Within DFT-r2SCAN, YIr6Ge4 [P-6m2, No. 187] is found to have an imaginary part of the interband dielectric function at 3 eV of 17 and an imaginary part of the interband dielectric function at 5 eV of 10.
Within r²SCAN+rVV10, MnInAlTe4 [I-4, No. 82] (at 300 K) is found to have a percentage ratio of third-order to harmonic forces under classical thermal sampling of 20, a percent of heat-carrying phonon scattering due to four-phonon processes of 12 and a percentage of κ_lat carried by phonon coherences of 1.
Electrons in ZnB4O7 [Cmcm] was studied in r²SCAN with spin–orbit coupling, where its Seebeck coefficient at 600 K and a carrier concentration of 1e+18 cm⁻³ equals -537 μV K⁻¹, its Seebeck coefficient at 600 K and a carrier concentration of 1e+19 cm⁻³ equals -340 μV K⁻¹, its Seebeck coefficient at 600 K and a carrier concentration of 1e+20 cm⁻³ equals -159 μV K⁻¹ and its Seebeck coefficient at 600 K and a carrier concentration of 1e+21 cm⁻³ equals -57 μV K⁻¹.
C9H8BrNO2 [P-1] was studied in r²SCAN+rVV10, where its linear pressure coefficient of Eg equals -148 meV/GPa, its theoretical band-gap deformation potential dE_g/d ln V equals 1.91 eV, its theoretical derivative of the smallest direct gap with respect to ln V equals 2.01 eV and its bulk modulus B equals 12.9 GPa.
A (112) slab of lutetium orthotantalate [I41/a, No. 88] (top layer O, then 2 O, from the bulk band edges) was studied in DFT-r2SCAN, where its surface electron affinity χ equals 3.08 eV.
A dysprosium substitutional on cadmium (Dy_Cd) in ordered Cd0.2Zn0.8Se [I-4m2, No. 119] (in the growth that favours it most) was studied in r²SCAN with HSE06 band edges, where its E_form (EF at midgap) equals 0.75 eV.
Within DFT-r2SCAN, Ca5MnS6 [C2/m, No. 12] is found to have a gravimetric heat capacity at constant volume (298 K) of 0.617 J g⁻¹ K⁻¹.
Within DFT-r2SCAN, ordered ZrHf1.5Ti0.5O [Imm2, No. 44] is found to have a density of 9.907 g/cm³, a mean nearest-neighbour (NN) spacing of 2.224 Å, a cell length a of 4.862 Å, a lattice parameter b of 6.263 Å, a lattice parameter c of 8.782 Å and a mean interatomic distance between titanium and its 2 nearest neighbouring atoms of 2.120 Å.